First-principles data

formula; space group; case; method; remark; trapping energy [eV]
2H-CuInO2; P63/mmc; self-trapped hole; r²SCAN; no self-trapped carrier was found; 0.00